DFT results

| formula | symmetry | case | method | result | observed |
|---|---|---|---|---|---|
| orthorhombic ordered Zr0.5Ti0.5Si2 | Amm2, no. 38 | 1 + 1 superlattice | PBEsol+DMFT | γ_el 1.590 mJ/(mol K²) | - |
| cubic NbVCrFe | F-43m, no. 216 | - | r²SCAN | energy above the convex hull 124 meV atom⁻¹; cohesive energy E_c 4.75 eV/atom; total density of states (TDOS) at E_F 0.73 per eV per atom; unenhanced Sommerfeld coefficient γ 6.88 mJ/(mol K²); crystal density 7.53 g/cm^3 | - |
| LiTlBa2Te3 | Cmce | - | r2SCAN+rVV10, harmonic | high-to-low edge ratio of the lowest-lying vibrational band gap at the r2SCAN level (1 if no gap opens) 1.27; r2SCAN zero-point vibrational energy 19.0 meV atom⁻¹; phonon entropy at 298 K calculated with r2SCAN 342.3 J/(mol K) | - |
| orthorhombic KFe2Se3 (110) surface | Cmcm, no. 63 | 6.9 Å film | PBEsol+DMFT | γ_el 23.370 mJ/(mol K²) | - |
| tetragonal La14MgIn | P4/mmm, no. 123 | - | r²SCAN | energy above the convex hull 21 meV atom⁻¹; cohesive energy E_c 3.79 eV/atom; total density of states (TDOS) at E_F 1.08 per eV per atom; unenhanced Sommerfeld coefficient γ 40.6 mJ/(mol K²); crystal density 6.08 g/cm^3 | - |
| monoclinic ordered Y2Te0.5Se2.5 | C2/m, no. 12 | - | r2SCAN+rVV10 | C_V,m at 50 K 49.0 J/(mol K); C_V,m at 100 K 91.5 J/(mol K); C_V,m at 200 K 114.5 J/(mol K); C_V,m at 298 K 120.0 J/(mol K); C_V,m at 600 K 123.5 J/(mol K); C_V,m at 1000 K 124.5 J/(mol K) | - |
| tetragonal Hf2CrRh | P4/mmm, no. 123 | - | r²SCAN | energy above the convex hull 45 meV atom⁻¹; cohesive energy E_c 5.85 eV/atom; total density of states (TDOS) at E_F 0.49 per eV per atom; unenhanced Sommerfeld coefficient γ 4.60 mJ/(mol K²); crystal density 12.57 g/cm^3; formation energy with SOC -0.444 eV/atom | - |
| rhombohedral Cs2NaOs3O12 | R-3m, no. 166 | - | r²SCAN | energy above the convex hull 29 meV atom⁻¹; cohesive energy E_c 4.73 eV/atom; total density of states (TDOS) at E_F 0.10 per eV per atom; unenhanced Sommerfeld coefficient γ 4.3 mJ/(mol K²); crystal density 6.03 g/cm^3; formation energy with SOC -1.353 eV/atom | - |
| tetragonal gadolinium sulfofluoride (GdSF) | P4/nmm, no. 129 | - | r²SCAN | phonon entropy at 50 K 6.3 J/(mol K); phonon entropy at 100 K 23.7 J/(mol K); phonon entropy at 200 K 58.5 J/(mol K); phonon entropy at 298 K 84.3 J/(mol K); phonon entropy at 600 K 134.1 J/(mol K); phonon entropy at 1000 K 171.6 J/(mol K) | - |
| tetragonal Ta4NiPt | I422, no. 97 | - | PBEsol+DMFT | γ_el 12.828 mJ/(mol K²) | - |
| cubic ThMg2 | Fd-3m, no. 227 | - | r²SCAN | energy above the convex hull 4 meV atom⁻¹; cohesive energy E_c 3.12 eV/atom; total density of states (TDOS) at E_F 0.84 per eV per atom; unenhanced Sommerfeld coefficient γ 5.94 mJ/(mol K²); crystal density 5.95 g/cm^3; formation energy with SOC -0.008 eV/atom | ThMg2 (phase not stated): formation enthalpy = -7.5 kcal/mol (298 K) |
| orthorhombic W2VB4 | Immm, no. 71 | - | PBEsol+DMFT | γ_el 6.433 mJ/(mol K²) | - |